Simulation summary

Formula & Space group & Method & Result \\
\hline
Ge-I & - & r2SCAN & unit cell volume (8 atoms) 183.1 Å³ \\
SrCaGe & P4/nmm & MACE-MPA-0 (machine-learned potential) & cell volume 190.7 Å³; number of formula units Z 2; volume per atom 31.79 Å³ \\
Al1 As1 Ga2 In1 Sb3 & Cm, no. 8 & r2SCAN & cell volume 460.6 Å³; number of formula units Z 2 \\
Cu2 Fe1 Ni4 & C2/m, no. 12 & PET-OMat-S (machine-learned potential) & cell volume V (Z = 2) 156.1 Å³ \\